First-principles data

AuTa (space group P4/nmm) / vdW-DF3-opt1 / conventional cell volume (4 atoms): 69.54 Å³
Cs2Li4PSb (space group Pmm2) / MACE-MPA-0 (machine-learned potential) / volume of the unit cell: 232.7 Å³ / number of formula units Z: 1 / volume per atom: 29.09 Å³
BaInSb (space group P3m1) / PET-MAD-S 1.6 (machine-learned potential) / conventional cell volume: 108.9 Å³ / number of atoms in the cell: 3
Br₆K₂Pt (space group I4/m) / r2SCAN meta-GGA / conventional cell volume: 556.6 Å³ / number of formula units Z: 2
ReS₃SeW (space group P3m1) / PBE+D3(BJ) / volume of the conventional unit cell (6 atoms): 108.2 Å³
GeTiZr₂ (space group R3̄m) / r2SCAN meta-GGA (remark: not the ground state) / conventional cell volume (hexagonal axes, Z = 3): 231.5 Å³
AlBN₂ (space group Cm) / DFT-LDA / unit cell volume: 235.7 Å³ / number of atoms in the cell: 24 / volume per atom: 9.820 Å³
AlAsInP (space group R3m) / SevenNet-l3i5 (machine-learned potential) / volume of the conventional unit cell (hexagonal axes): 602.6 Å³ / number of formula units Z: 6 / volume per atom: 25.11 Å³
Ca₂F₁₂Ni₃ (space group R3̄) / r2SCAN+U / cell volume V (hexagonal axes): 659.9 Å³ / number of atoms in the cell: 51 / volume per atom: 12.94 Å³
ordered Mg₂RuAl₀.₇₅In₀.₂₅ (space group Imm2) / DFT (PBEsol) / unit cell volume: 569.5 Å³ / number of atoms in the cell: 32 / volume per atom: 17.80 Å³
hcp Cd (space group P6₃/mmc) / DFT (PBEsol) / unit-cell volume (2 atoms): 41.82 Å³ / volume per atom: 20.91 Å³
Cs4Sn4Ge5 (space group I4mm) / r2SCAN+rVV10 / cell volume (26 atoms): 1039 Å³
Br₃KLi (space group R3̄c) / PET-OMat-S (machine-learned potential) / unit cell volume (hexagonal axes): 876.0 Å³ / number of formula units Z: 6 / volume per atom: 29.20 Å³
ordered Ge₀.₅Sn₂Si₀.₅N₄ (space group Pm) / DFT (PBEsol) / unit cell volume: 206.4 Å³ / number of atoms in the cell: 14
GeIrRuV (space group P4mm) / r2SCAN meta-GGA / unit cell volume (4 atoms): 54.84 Å³
Al₂Ga₄P₃Sb₃ (space group P3m1) / HISS / cell volume: 290.5 Å³ / number of formula units Z: 1
Ge₃I₅TeTl (space group P3m1) / optB86b-vdW / unit cell volume (Z = 1): 348.7 Å³
ordered Hf₀.₅Zr₀.₅SeTe (space group Pm) / r2SCAN+D3(BJ) / unit cell volume: 340.4 Å³ / number of atoms in the cell: 12 / volume per atom: 28.36 Å³
Au₃In₂Li₆Sb (space group I4̄m2) / r2SCAN meta-GGA / volume of the unit cell: 411.6 Å³ / number of formula units Z: 2
Ca2PH (space group P3m1) / PET-OMat-S (machine-learned potential) / volume of the conventional unit cell (Z = 1): 98.74 Å³ / volume per atom: 24.69 Å³
HfN₅V₄ (space group I4/m) / PET-OMat-S (machine-learned potential) / volume of the conventional unit cell: 191.3 Å³ / number of formula units Z: 2
O₈Si₂SnTi (space group Pmmm) / LDA+U / cell volume: 115.0 Å³ / number of formula units Z: 1
Co₃FePt₄ (space group P4̄m2) / DFT (PBEsol) / cell volume (Z = 1): 104.2 Å³
C18H12 (space group C2/c) / rVV10 / conventional cell volume: 1108 Å³ / number of formula units Z: 4 / volume per atom: 9.236 Å³
La2Pd3CuGa4 (space group P-4m2) / r2SCAN meta-GGA / volume of the conventional unit cell (Z = 1): 193.6 Å³ / volume per atom: 19.36 Å³
GeLi₂S₃ (space group Cc) / PET-OMAD-S+D3(BJ) (machine-learned potential) / cell volume V: 455.6 Å³ / number of formula units Z: 4
CaNi2(O2)(PO4)2 (space group C2/m) / r2SCAN+U / unit-cell volume: 334.8 Å³ / number of formula units Z: 2
I₈InMg₂Tl (space group Cmmm) / DFT (PBEsol) / cell volume (Z = 2): 916.9 Å³
Sc2SnSe (space group Cmcm) / PET-MAD-S 1.6 (machine-learned potential) / cell volume V: 357.6 Å³ / number of atoms in the cell: 16 / volume per atom: 22.35 Å³
Mn₂Yb (space group Ama2) / r2SCAN meta-GGA / conventional cell volume (24 atoms): 484.1 Å³ / volume per atom: 20.17 Å³
Mn₂PdTi₃ (space group P4/mmm) / r2SCAN meta-GGA / unit cell volume: 83.23 Å³ / number of atoms in the cell: 6
Rb2Pt3CdTl4 (space group P6/mmm) / r2SCAN meta-GGA / unit cell volume: 372.7 Å³ / number of formula units Z: 1